Within HSE06 fit to orders, Monte Carlo, CoF4 (P21/c) (remark: classical, and 12 K with the quantum factor) is found to have an antiferromagnetic ordering temperature T_N by HSE06 total-energy mapping of 7 K.